Sr$_{8}$Te$_{5}$Se [C2/m, #12] by PET-OMAD-S (machine-learned potential) → unit cell volume 1087 Å³, number of formula units Z 2
LaAg2Si2 [I4/mmm] by PET-OMat-S (machine-learned potential) → unit cell volume 199.0 Å³, number of atoms in the cell 10, volume per atom 19.90 Å³
HfZrAg$_{2}$ [P4mm, #99] by r²SCAN+SOC → unit cell volume 78.50 Å³, number of formula units Z 1
vacancy-ordered double perovskite Cs2SnBr6 [Fm-3m] by PET-OMat-S (machine-learned potential) → unit cell volume (Z = 4) 1434 Å³
ideal β-cristobalite GeO2 [Fd-3m] by r²SCAN → unit cell volume (Z = 8) 496.3 Å³, volume per atom 20.68 Å³
RbSbF6 [R-3] by r²SCAN → unit cell volume (hexagonal axes, Z = 3) 386.6 Å³
NiC2N4H2 [Pnnm] by r²SCAN+rVV10 → unit cell volume (18 atoms) 176.2 Å³, volume per atom 9.790 Å³
Mg$_{2}$LaInSi [I4mm, #107] by optB88-vdW → unit cell volume (Z = 2) 239.4 Å³
Ti$_{2}$Cu$_{2}$P$_{3}$ [R$\bar{3}$m, #166] by r²SCAN → unit cell volume (hexagonal axes, Z = 3) 307.0 Å³
CuV$_{5}$O$_{12}$ [C2, #5] by r²SCAN+U → unit cell volume 475.9 Å³, number of formula units Z 2
MgZn$_{6}$Se$_{6}$Te [R3m, #160] by PET-OMat-S+D3(BJ) (machine-learned potential) → unit cell volume (hexagonal axes) 1004 Å³, number of formula units Z 3
Sc$_{6}$CN$_{2}$ [C2/m, #12] by r²SCAN → unit cell volume (18 atoms) 296.5 Å³